We ran r²SCAN on Li12C2O5 [Pmmm] and found that its cell volume (Z = 1) is 167.2 Å³.